DFT results

Compound	Space group	Theory	Remark	Magnetic moment per formula unit [μB]
Gd2Mn2C3	C2/m	r²SCAN	the magnetic order is undecided	0.00